DFT results

At the r²SCAN level, Ca2PdAuAl4 in Amm2 shows an avg. Bader vol. (Ca) of 14.0 Å3, an avg. Bader vol. (Pd) of 33.2 Å3, an avg. Bader vol. (Au) of 36.6 Å3 and an avg. Bader vol. (Al) of 15.7 Å3.

According to r²SCAN+rVV10, Rb3TaPoSe3 in R3m has an avg. Bader vol. (Rb) of 30.2 Å3, an avg. Bader vol. (Ta) of 17.3 Å3, an avg. Bader vol. (Po) of 55.1 Å3 and an avg. Bader vol. (Se) of 45.0 Å3.

According to r²SCAN, V7Mo3Cr2 in I4/mmm has an avg. Bader vol. (V) of 11.5 Å3, an avg. Bader vol. (Mo) of 18.5 Å3 and an avg. Bader vol. (Cr) of 13.8 Å3.

According to r²SCAN+rVV10, Ba6Sb2AsTe in P21/c has an avg. Bader vol. (Ba) of 35.3 Å3, an avg. Bader vol. (Sb) of 67.4 Å3, an avg. Bader vol. (As) of 47.6 Å3 and an avg. Bader vol. (Te) of 56.3 Å3.

At the r²SCAN level, Cs2AgGaF6 in Fm-3m shows an avg. Bader vol. (Cs) of 30.9 Å3, an avg. Bader vol. (Ag) of 19.1 Å3, an avg. Bader vol. (Ga) of 6.5 Å3 and an avg. Bader vol. (F) of 13.8 Å3.

According to r²SCAN+rVV10, K2Na2SeS in P4mm has an avg. Bader vol. (K) of 23.5 Å3, an avg. Bader vol. (Na) of 9.8 Å3, an avg. Bader vol. (Se) of 49.0 Å3 and an avg. Bader vol. (S) of 45.1 Å3.

At the r²SCAN level, Ti11Co4Pt9 in P2/m shows an avg. Bader vol. (Ti) of 9.4 Å3, an avg. Bader vol. (Co) of 13.7 Å3 and an avg. Bader vol. (Pt) of 21.1 Å3.

According to r²SCAN, Sc2Zr2SbAs in I4mm has an avg. Bader vol. (Sc) of 12.8 Å3, an avg. Bader vol. (Zr) of 18.9 Å3, an avg. Bader vol. (Sb) of 35.2 Å3 and an avg. Bader vol. (As) of 30.2 Å3.

At the r²SCAN+rVV10 level, barium triselenide in P21212 shows an avg. Bader vol. (Ba) of 27.4 Å3 and an avg. Bader vol. (Se) of 31.0 Å3.

According to r²SCAN, Hf5PtZn4 in P4/mmm has an avg. Bader vol. (Hf) of 15.9 Å3, an avg. Bader vol. (Pt) of 23.8 Å3 and an avg. Bader vol. (Zn) of 18.6 Å3.

According to r²SCAN, KLu2CuS4 in Cmcm has an avg. Bader vol. (K) of 19.2 Å3, an avg. Bader vol. (Lu) of 13.8 Å3, an avg. Bader vol. (Cu) of 13.0 Å3 and an avg. Bader vol. (S) of 28.3 Å3.

At the r²SCAN level, ZnAlCr4S8 in F-43m shows an avg. Bader vol. (Zn) of 13.4 Å3, an avg. Bader vol. (Al) of 5.7 Å3, an avg. Bader vol. (Cr) of 9.8 Å3 and an avg. Bader vol. (S) of 24.1 Å3.

According to r²SCAN, Y2Ru in I4/mcm has an avg. Bader vol. (Y) of 20.1 Å3 and an avg. Bader vol. (Ru) of 33.1 Å3.

According to r²SCAN, SrIrGa6 in P4/mmm has an avg. Bader vol. (Sr) of 19.0 Å3, an avg. Bader vol. (Ir) of 23.6 Å3 and an avg. Bader vol. (Ga) of 18.6 Å3.

At the r²SCAN level, zirconium nitride fluoride in R-3m shows an avg. Bader vol. (Zr) of 10.6 Å3, an avg. Bader vol. (N) of 13.5 Å3 and an avg. Bader vol. (F) of 11.3 Å3.

According to r²SCAN+rVV10, C10H20Br2GeS4 in P2/c has an avg. Bader vol. (Ge) of 21.0 Å3, an avg. Bader vol. (C) of 8.7 Å3, an avg. Bader vol. (H) of 6.4 Å3, an avg. Bader vol. (S) of 24.5 Å3 and an avg. Bader vol. (Br) of 38.5 Å3.